Simulation summary

We ran GGA-PBEsol on La₃Ru₂Ga₃ [C2/m] and found that its θD^el is 243.4 K. We ran r2SCAN + spin-orbit coupling on MgSn₂O₅ [Cmcm] and found that its valence-band spin-splitting energy is 0.00 meV, its α (VB spin splitting) is 0.00 eV Å, its spin-splitting energy ΔE (CB) is 0.00 meV and its conduction-band spin-splitting constant α is 0.00 eV Å. When CuMnSnS4 [Imma] is calculated with r²SCAN, the elastic stiffness constant C44 is 49.2 GPa, the elastic stiffness constant C55 is 46.6 GPa and the elastic stiffness constant C66 is 17.0 GPa. We ran GGA-PBEsol on the (112̄0) surface plane of ZrCuSn [P6₃mc] (4.4 Å thick layer) and found that its vacuum work function is 4.29 eV. We ran r²SCAN on ZnIn4Ga [I422] and found that its Vzz(Zn) is -0.75 ×10²¹ V/m², its EFG asymmetry parameter η at the Zn site is 0.00, its size of the Zn NMR quadrupolar coupling CQ is 2.20 MHz, its maximum zinc nuclear quadrupole resonance (NQR) frequency is 0.660 MHz, its Vzz(In) is 1.42 ×10²¹ V/m² and its EFG asymmetry parameter η at the In site is 0.72. We ran HSE06 + spin-orbit coupling on Bi₄GeSe₇ [P3̄m1] and found that its Seebeck coefficient along a at zero doping and T = 300 K is -125 μV/K. We ran r2SCAN+U shifted to the HSE06 gap on Li3BiMnO6 [C2] and found that its n(0) is 2.14, its electronic dielectric constant is 4.57, its refractive index n (λ = 589 nm) is 2.24, its Δn(λ → ∞) is 0.214, its birefringence (λ = 589 nm) is 0.252 and its Abbe number is 15. When the Zr vacancy (VZr) in half-Heusler ZrRhSb is calculated with r2SCAN with HSE06 band edges, the no. of unpaired e⁻ (charge +1) is 1, the no. of unpaired e⁻ (charge 0) is 2, the no. of unpaired e⁻ (charge -1) is 3, the no. of unpaired e⁻ (charge -2) is 2, the no. of unpaired e⁻ (charge -3) is 1 and the no. of unpaired e⁻ (charge -4) is 0.00. When CrPd₆Au [P4/mmm] is calculated with r²SCAN, the largest sphere-integrated spin magnetic moment is 3.25 μB. When Ba₂PtInO₆ [R3̄m] is calculated with r²SCAN, the size of the spin moment per platinum atom with spin-orbit interaction included is 0.26 μB and the net spin magnetisation including spin-orbit coupling is 0.77 μB per formula unit. We ran r2SCAN+U on Mg₂FeSbO₆ [R3] and found that its number of electrons in occupied 3d states per Fe atom is 5.6, its band center ε_3d − E_VBM of occupied Fe states is -5.49 eV, its number of electrons in occupied 5s states per Sb atom is 0.7, its band center ε_5s − E_VBM of occupied Sb states is -7.93 eV, its number of electrons in occupied 5p states per Sb atom is 1.1 and its band center ε_5p − E_VBM of occupied Sb states is -4.51 eV. We ran r²SCAN on Re₇B₃ [P6₃mc] and found that its Vzz(B) is -0.58 ×10²¹ V/m², its EFG asymmetry parameter η at the B site is 0.69, its size of the B NMR quadrupolar coupling CQ is 0.571 MHz and its maximum boron nuclear quadrupole resonance (NQR) frequency is 0.307 MHz. When a Ta interstitial defect (Taᵢ) in Si₂(CN₂)N₂ [Aea2] is calculated with HSE, the ε(+3/+4) − Ev is 0.05 eV, the Ec − ε(+3/+4) is 5.74 eV, the ε(+2/+3) − Ev is 0.52 eV, the Ec − ε(+2/+3) is 5.27 eV, the ε(+1/+2) − Ev is 1.45 eV and the Ec − ε(+1/+2) is 4.34 eV. When ZrTiCr₂SnGe [Pmc2₁] is calculated with r²SCAN, the mean atomic volume is 17.9 A^3/atom. When RaTe₃ [P4̄2₁m] is calculated with r2SCAN+rVV10, the computed Eg^dir is 1.16 eV and the computed band gap including spin-orbit coupling is 0.99 eV. We ran GGA-PBEsol on TiCoIrAl [Pmmm] and found that its bulk modulus B0 is 214 GPa. We ran r2SCAN+rVV10 on K₃AlSe₃ [P2₁/c] and found that its Vzz(Al) is 1.50 ×10²¹ V/m², its EFG asymmetry parameter η at the Al site is 0.69, its size of the Al NMR quadrupolar coupling CQ is 5.32 MHz and its maximum aluminum nuclear quadrupole resonance (NQR) frequency is 1.48 MHz. When stannous telluride [Pnma] is calculated with r2SCAN + spin-orbit coupling (remark: The undoped crystal's own electrons and holes change the coefficient by 10 μV/K or more up to 10¹⁸ per cm³ at 300 K, up to 10¹⁹ at 600 K and up to 10²⁰ at 900 K, and the second set's often at heavier doping and lower temperature too. Those values, of which some even have their sign reversed, hang on the gap, and on giving electrons and holes the same relaxation time. r2SCAN usually makes a gap too narrow. HSE06 gives these bands a gap of 0.37 eV), the relaxation-time-normalized electrical conductivity of the undoped crystal at 600 K is 0.83 ×10¹⁸ per Ω m s and the relaxation-time-normalized electrical conductivity of the undoped crystal at 900 K is 2.9 ×10¹⁸ per Ω m s. When SrMnSn [P4/nmm] (in the unit cell of BaMnSn) is calculated with r2SCAN+rVV10, the magnetic moment per atom is 0.00 μB per atom. When NiIr₃Ga₃ [Cmmm] is calculated with r²SCAN, the number of electrons in occupied 4p states per Ga atom is 2.2 and the EF-referenced center of mass of the occupied Ga 4p partial DOS is -4.63 eV. When LaScNi2Si2 [P-3m1] is calculated with r²SCAN, the unscreened Drude plasma frequency ħω_p is 3.82 eV, the smallest principal Drude plasma energy ħω_p is 3.43 eV, the first (lowest) plasmon energy is 14.88 eV, the solar absorptance αs (opaque) is 52 %, the daylight transmission at 10 nm thickness is 33 % and the spectral extent of optical hyperbolicity is 0.00 eV. We ran r2SCAN+rVV10 with HSE06 band edges on a Sn-on-In substitution (SnIn) in Cu₂InAlTe₄ [I4̄] and found that its emission bandwidth at 300 K for hole capture by a center of charge 0 is 0.21 eV. We ran a photodiode's simulation (drift-diffusion, with HSE06's gap and AMSET on r2SCAN's bands) on HfSnO4 [Cmmm] and found that its PD bandwidth is 6.51 GHz, its bandwidth × quantum efficiency is 6.51 GHz, its saturation current density J_sat is 882.1 A/cm² and its quantum efficiency η at λ = 193 nm is 100 %. When conduction-band electrons in Ba₃Rh(CN)₃ [P6₃/m] is calculated with r2SCAN + spin-orbit coupling (remark: The undoped crystal's own electrons and holes change the coefficient by 10 μV/K or more up to 10¹⁸ per cm³ at 600 K and up to 10¹⁹ at 900 K, and the second set's often at heavier doping and lower temperature too. Those values hang on the gap, and on giving electrons and holes the same relaxation time. r2SCAN usually makes a gap too narrow. HSE06 gives these bands a gap of 0.97 eV), the Seebeck coefficient (1e+18 cm⁻³ doping, 300 K) is -462 μV/K, the Seebeck coefficient (1e+19 cm⁻³ doping, 300 K) is -268 μV/K and the Seebeck coefficient (1e+20 cm⁻³ doping, 300 K) is -104 μV/K.